r²SCAN run on LaY4P5 (space group Immm) finished: DOS at EF = 0.065 per eV per atom
HSE06+D3, Reuss's bound, as under hydrostatic pressure run on delafossite palladium cobaltate finished: compression modulus = 239 GPa [experiment: bulk modulus 224 GPa (delafossite, 3rd-order Birch-Murnaghan fit, high-pressure XRD)]
r²SCAN with HSE06 band edges run on monoclinic hafnium oxide (space group #14), C interstitial (C_i), at the allowed chemical potentials that minimize its formation energy (remark: further charges may be stable) finished: E_form at the VBM (q = +4) = -4.72 eV, E_form at the VBM (q = +1) = 2.51 eV, E_form at the VBM (q = 0) = 6.04 eV
r²SCAN run on Heusler Pd2HfSn (space group Fm-3m), (100) surface, ending in 2 Pd over HfSn finished: E_vac − EF = 4.4 eV
r²SCAN+rVV10 run on Hg3BeTe4 (space group #215) finished: E_form = -0.2 eV/atom
GGA-PBEsol run on Fe4IrAl5 (space group #123) finished: a-axis lattice constant = 2.883 angstrom, length of lattice vector c = 14.31 angstrom, ρ = 7.683 g/cc, nearest-neighbor distance averaged over all atoms = 2.479 angstrom, shortest bond length from Al to its first coordination sphere = 2.462 angstrom, distance from Al to its farthest first-shell neighbor = 3.149 angstrom
r²SCAN+U+rVV10 run on Cs3W2Cl9 (space group P63/mmc), (10-11) surface, ending in Cl over Cs, from the bulk band edges finished: CBM depth below vacuum = 1.7 eV
r²SCAN run on Fe2CoZnN (space group P4/mmm) finished: volume magnetization μ0M = 1.29 T, spin polarisation at the Fermi level = -64 %
r²SCAN+rVV10 run on Cmcm ScSi(010)/R-3m MoB2(01-12) stack finished: interfacial work of separation = 3.09 J/m², closest atomic contact across the interface = 2.38 angstrom, Φ(film) − Φ(substrate) = -1.64 eV
r²SCAN+rVV10 with HSE06 band edges run on C2/m In2Ge2O7(010) on R-3 ZnTiO3(0001) finished: ΔEv (film relative to the substrate) = -0.17 eV, ΔEc (film relative to the substrate) = -1.05 eV
rev-vdW-DF2 run on La2GeI2 (space group R-3m), at 6 GPa finished: (V − V0)/V0 = -13.71 %
r²SCAN run on CaAuGaAl (space group Cmc21) finished: optical absorption per unit volume of a small spherical particle in water between 400 and 700 nm = 13 μm²/μm³, optical absorption per unit volume of a small spherical particle in water between 700 and 1350 nm = 6.3 μm²/μm³